DFT results

compound; space group; functional; ΔE_hull [meV atom⁻¹]; cohesive energy [eV atom⁻¹]; density of states at the Fermi level [per eV per atom]; bare linear specific-heat coefficient γb [mJ/(mol K²)]; ρ_calc [g cm⁻³]
monoclinic NiRh₂Se₄; C2/m; r2SCAN meta-GGA; 49; 4.10; 0.31; 5.18; 7.48